## AgTaWO6 (R3, #146)
r2SCAN+U results
net moment per formula unit: 0.00 μB

## gadolinium hexaboride (Pm-3m, #221)
r2SCAN+D3 results
remark: in its own antiferromagnetic order
net magnetisation per formula unit: 0.00 μ_B

## magnesium superoxide (P42212, #94)
r2SCAN results
total spin moment: 0.00 μB/formula unit

## rubidium magnesium phosphate (Pna21, #33)
r2SCAN+rVV10 results
net moment per formula unit: 0.00 μB